MgCdS2 in R3m by HSE06 -> conventional cell volume (hexagonal axes) 578.1 Å³, number of atoms in the cell 24
Y2MgTe4 in Fd-3m by r2SCAN+rVV10 -> conventional cell volume 1945 Å³, number of atoms in the cell 56, volume per atom 34.74 Å³
AgAuSn in F-43m, no. 216 by AM05 -> conventional cell volume (Z = 4) 259.8 Å³, volume per atom 21.65 Å³
Pd by PBE -> conventional cell volume (4 atoms) 61.30 Å³
Ta3TiW2Pt2 in I4mm by LDA -> conventional cell volume (Z = 2) 254.0 Å³, volume per atom 15.88 Å³
Hf2Sn3S2Se8 in P3m1 by rev-vdW-DF2 -> conventional cell volume (Z = 1) 377.5 Å³, volume per atom 25.17 Å³
CoPtGeSi in P4mm by LDA -> conventional cell volume 52.88 Å³, number of formula units Z 1, volume per atom 13.22 Å³
BaHOBr in P63mc by vdW-DF2 -> conventional cell volume (Z = 2) 201.3 Å³
AgCl in P6_3/mmc, no. 194 by vdW-DF3-opt1 -> conventional cell volume (Z = 2) 80.99 Å³
Sr2Pd6SiP in R-3m, no. 166 by r²SCAN -> conventional cell volume (hexagonal axes) 592.2 Å³, number of formula units Z 3
TlAg2AuF8 in P-1, no. 2 by r²SCAN -> conventional cell volume (12 atoms) 179.2 Å³
W3MoSi8 in Immm by PBEsol -> conventional cell volume 320.6 Å³, number of formula units Z 2